Simulation summary

[r2SCAN] Ru3Rh (P63/mmc): reflectivity at 450 nm = 73 %, reflectivity at 550 nm = 73 %, reflectivity at 633 nm = 69 %, reflectivity at 650 nm = 69 %
[r2SCAN] orthorhombic LaNi2Al3 (Cmcm, no. 63): reflectivity at 450 nm = 50 %, reflectivity at 550 nm = 54 %, reflectivity at 633 nm = 48 %, reflectivity at 650 nm = 48 %
[r2SCAN] orthorhombic SrRu2Ge2 (Fddd, no. 70): reflectivity at 450 nm = 46 %, reflectivity at 550 nm = 43 %, reflectivity at 633 nm = 42 %, reflectivity at 650 nm = 42 %
[r2SCAN] orthorhombic LaIrAuAl5 (Imm2, no. 44): reflectivity at 450 nm = 56 %, reflectivity at 550 nm = 57 %, reflectivity at 633 nm = 56 %, reflectivity at 650 nm = 56 %
[r2SCAN] tetragonal SmAu2Al2 (P4/nmm, no. 129): reflectivity at 450 nm = 42 %, reflectivity at 550 nm = 46 %, reflectivity at 633 nm = 56 %, reflectivity at 650 nm = 58 %
[r2SCAN] cubic Zr6ZnSn (Pm-3, no. 200): reflectivity at 450 nm = 60 %, reflectivity at 550 nm = 62 %, reflectivity at 633 nm = 65 %, reflectivity at 650 nm = 65 %
[r2SCAN] ErBe13 (Fm-3c): reflectivity at 450 nm = 44 %, reflectivity at 550 nm = 49 %, reflectivity at 633 nm = 48 %, reflectivity at 650 nm = 48 %
[r2SCAN] orthorhombic SrNi5Si2 (Immm, no. 71): reflectivity at 450 nm = 51 %, reflectivity at 550 nm = 59 %, reflectivity at 633 nm = 62 %, reflectivity at 650 nm = 63 %
[r2SCAN] cubic La3Ni6Ga2 (Im-3m, no. 229): reflectivity at 450 nm = 53 %, reflectivity at 550 nm = 60 %, reflectivity at 633 nm = 67 %, reflectivity at 650 nm = 68 %
[r2SCAN] tetragonal NiPdZn6 (P4/mmm, no. 123): reflectivity at 450 nm = 58 %, reflectivity at 550 nm = 52 %, reflectivity at 633 nm = 49 %, reflectivity at 650 nm = 50 %
[r2SCAN] monoclinic La5NbN6 (C2/m, no. 12): reflectivity at 450 nm = 27 %, reflectivity at 550 nm = 24 %, reflectivity at 633 nm = 21 %, reflectivity at 650 nm = 20 %
[r2SCAN] tetragonal CaPd7Bi2 (I4/mmm, no. 139): reflectivity at 450 nm = 52 %, reflectivity at 550 nm = 59 %, reflectivity at 633 nm = 58 %, reflectivity at 650 nm = 57 %